First-principles data

DFT (LDA) gives rhombohedral BiSbSe<sub>3</sub> (R3m) a volume of the unit cell (hexagonal axes, 15 atoms) of 402.6 Å³.
DFT-PBEsol gives hexagonal Mg<sub>2</sub>RhSi (P6<sub>3</sub>/mmc) a unit-cell volume of 132.0 Å³, a number of formula units Z of 2 and a volume per atom of 16.49 Å³.
DFT-HSE06 gives LiLa2SbO6 (P21/c) a volume of the unit cell (20 atoms) of 258.0 Å³.
DFT-r2SCAN gives tetragonal RbMnBeAs<sub>2</sub> (I-4m2) a cell volume (Z = 2) of 229.6 Å³.
DFT-r2SCAN predicts that hexagonal AuBeAs (P6<sub>3</sub>mc) has a volume of the unit cell of 103.2 Å³, a number of formula units Z of 2 and a volume per atom of 17.20 Å³.
DFT-r2SCAN gives rhombohedral Ba<sub>2</sub>CuReO<sub>6</sub> (R-3m) a conventional cell volume (hexagonal axes, Z = 6) of 835.8 Å³.
DFT-PBEsol predicts that triclinic MgCd<sub>4</sub>Te<sub>2</sub>Se<sub>3</sub> (P1) has a conventional cell volume of 301.0 Å³ and a number of formula units Z of 1.
r2SCAN+rVV10 predicts that cubic ZrNbFe<sub>4</sub> (F-43m) has a unit cell volume of 339.1 Å³ and a number of formula units Z of 4.